Simulation summary

| Compound | Space group | Method | Result |
|---|---|---|---|
| Al1 Ga1 In1 P3 | #8 | MACE-MPA-0 (machine-learned potential) | unit-cell volume (Z = 2) 272.0 Å³ |
| K3 S4 W1 | #217 | DFT (PBEsol) | volume of the unit cell (16 atoms) 441.3 Å³ |
| Se4 Te2 Zr3 | #164 | r2SCAN+rVV10 | unit-cell volume 246.7 Å³; number of atoms in the cell 9 |
| C1 Si1 | #44 | SevenNet-0 (machine-learned potential) | unit cell volume (12 atoms) 126.0 Å³ |